## Zr2CrAu (#123), lattice fixed to that of Zr2MoAu
PBEsol+DMFT results
coefficient of the T-linear term in the electronic heat capacity: 13.992 mJ/(mol K²)

## MnAsS4 (C2/m)
r²SCAN+rVV10 results
Cv(50 K): 20.4 J/(mol K)
Cv(100 K): 66.0 J/(mol K)
Cv(200 K): 117.0 J/(mol K)
Cv(298 K): 133.2 J/(mol K)
Cv(600 K): 145.2 J/(mol K)
Cv(1000 K): 148.2 J/(mol K)

## Sb-doped Ag9In4 (Sb on 6/16 In sites)
r2SCAN results
remark: it fails the test of stability
volume change on formation from the elements: -5.34 %
enthalpy of formation: 0.0117 eV/atom
signed distance to the convex hull of competing phases (negative if stable): 0.083 eV/atom

## K2AuAsS4 (#11)
r²SCAN+rVV10 results
phonon entropy Sph(50 K): 55.2 J/(mol K)
phonon entropy Sph(100 K): 126.4 J/(mol K)
phonon entropy Sph(200 K): 228.8 J/(mol K)
phonon entropy Sph(298 K): 299.2 J/(mol K)
phonon entropy Sph(600 K): 432.8 J/(mol K)
phonon entropy Sph(1000 K): 532.8 J/(mol K)

## La3Mn4CmO12 (#6)
r²SCAN+U results
energy above the ground-state hull: 6 meV/atom
D(EF): 0.10 per eV per atom
bare Sommerfeld coefficient: 0.29 ×10⁻⁴ k_B/K per atom
ρ_calc: 7.35 g/cm³
M_tot: 9 μB per formula unit
DFT+SOC formation energy: -2.970 eV per atom

## Y8GeAs4S3 (#166)
r2SCAN results
energy above the ground-state hull: 9 meV/atom
atomization energy per atom: 5.51 eV per atom
D(EF): 0.21 per eV per atom
bare Sommerfeld coefficient: 8.0 mJ/(mol K²)
ρ_calc: 5.20 g/cm³

## Zn4MnTe4Se (#82)
r²SCAN+rVV10 results
phonon entropy Sph(50 K): 65 J/(mol K)
phonon entropy Sph(100 K): 163 J/(mol K)
phonon entropy Sph(200 K): 308 J/(mol K)
phonon entropy Sph(298 K): 401 J/(mol K)
phonon entropy Sph(600 K): 572 J/(mol K)
phonon entropy Sph(1000 K): 698 J/(mol K)

## Cu2MoO5 (#12)
harmonic phonons (r²SCAN+U, with PBEsol+U's Born charges) results
ratio of upper to lower edge of the lowest phonon band gap (r2SCAN+U, 1 if no gap): 1.11
phonon zero-point energy EZP from r2SCAN with a Hubbard U correction: 66.5 meV/atom
r2SCAN+U vibrational entropy S_vib at 298 K: 178.4 J/(mol K)
phonon heat capacity at 298 K in the harmonic approximation (r2SCAN+U): 152.0 J/(mol K)

## LaIrZn11 (C2/m)
r2SCAN results
energy above the ground-state hull: 32 meV/atom
atomization energy per atom: 2.36 eV per atom
D(EF): 0.29 per eV per atom
bare Sommerfeld coefficient: 9.0 mJ/(mol K²)
ρ_calc: 8.51 g/cm³
DFT+SOC formation energy: -0.267 eV per atom

## Sr2BiSnS5 (#36)
r²SCAN+rVV10 results
energy above the ground-state hull: 75 meV/atom
atomization energy per atom: 4.13 eV per atom
D(EF): 0.16 per eV per atom
bare Sommerfeld coefficient: 3.33 mJ/(mol K²)
ρ_calc: 4.80 g/cm³
DFT+SOC formation energy: -1.288 eV per atom

## BaPd4In2 (#140)
r2SCAN results
energy above the ground-state hull: 13 meV/atom
atomization energy per atom: 3.96 eV per atom
D(EF): 0.50 per eV per atom
bare Sommerfeld coefficient: 8.26 mJ/(mol K²)
ρ_calc: 8.98 g/cm³

## YCrGeO5 (#55)
r²SCAN+U results
Cv(50 K): 13.6 J/(mol K)
Cv(100 K): 49.6 J/(mol K)
Cv(200 K): 109.6 J/(mol K)
Cv(298 K): 144.8 J/(mol K)
Cv(600 K): 182.4 J/(mol K)
Cv(1000 K): 192.8 J/(mol K)

## Ti3Co2Li3 (#189)
PBEsol+DMFT results
coefficient of the T-linear term in the electronic heat capacity: 14.504 mJ/(mol K²)

## In5Te (#8)
r2SCAN results
atomization energy per atom: 2.47 eV per atom
D(EF): 0.41 per eV per atom
bare Sommerfeld coefficient: 5.88 mJ/(mol K²)
ρ_calc: 6.65 g/cm³
DFT+SOC formation energy: -0.088 eV per atom

## TaRh2Ir8 (#12)
r2SCAN results
energy above the ground-state hull: 58 meV/atom
atomization energy per atom: 7.12 eV per atom
D(EF): 0.89 per eV per atom
bare Sommerfeld coefficient: 23.1 mJ/(mol K²)
ρ_calc: 20.2 g/cm³
DFT+SOC formation energy: -0.237 eV per atom

## V2MoO6(001) slab (#136), 8.2 Å thick
PBEsol+DMFT results
coefficient of the T-linear term in the electronic heat capacity: 15.444 mJ/(mol K²)

## Hf4NiZn (Cmmm)
PBEsol+DMFT results
coefficient of the T-linear term in the electronic heat capacity: 7.560 mJ/(mol K²)

## Ce2VWN6 (#14)
r2SCAN results
energy above the ground-state hull: 26 meV/atom
atomization energy per atom: 6.19 eV per atom
D(EF): 0.34 per eV per atom
bare Sommerfeld coefficient: 7.9 mJ/(mol K²)
ρ_calc: 8.54 g/cm³
DFT+SOC formation energy: -1.259 eV per atom

## Cs4MnSe4 (#68)
r²SCAN+rVV10 results
Cv(50 K): 146.7 J/(mol K)
Cv(100 K): 189.9 J/(mol K)
Cv(200 K): 212.4 J/(mol K)
Cv(298 K): 218.7 J/(mol K)
Cv(600 K): 223.2 J/(mol K)
Cv(1000 K): 224.1 J/(mol K)

## Ir2Co3Ag(11-20) slab (#156), 4.0 Å thick
PBEsol+DMFT results
coefficient of the T-linear term in the electronic heat capacity: 147.18 mJ/(mol K²)

## CuAu-I In0.5Al0.5As
r²SCAN+rVV10 results
phonon entropy Sph(50 K): 8.2 J/(mol K)
phonon entropy Sph(100 K): 22.6 J/(mol K)
phonon entropy Sph(200 K): 47.2 J/(mol K)
phonon entropy Sph(298 K): 64.8 J/(mol K)
phonon entropy Sph(600 K): 98.0 J/(mol K)
phonon entropy Sph(1000 K): 123.2 J/(mol K)

## a-Y2O3-ZrO2-La2O3 (26.7 mol% Y2O3 and 21.5 mol% La2O3, balance ZrO2)
r²SCAN+rVV10 results
remark: a learned potential made the glass
S_vib(300 K): 2.63 k_B per atom
zero point energy EZP: 59.1 meV/atom

## BaRhSnGe2 (#107)
r2SCAN results
energy above the ground-state hull: 34 meV/atom
atomization energy per atom: 4.29 eV per atom
D(EF): 0.35 per eV per atom
bare Sommerfeld coefficient: 4.05 mJ/(mol K²)
ρ_calc: 7.27 g/cm³
DFT+SOC formation energy: -0.587 eV per atom

## Ca2Ir3 (#71)
r2SCAN results
energy above the ground-state hull: 54 meV/atom
atomization energy per atom: 5.56 eV per atom
D(EF): 0.43 per eV per atom
bare Sommerfeld coefficient: 5.10 mJ/(mol K²)
ρ_calc: 10.62 g/cm³
DFT+SOC formation energy: -0.450 eV per atom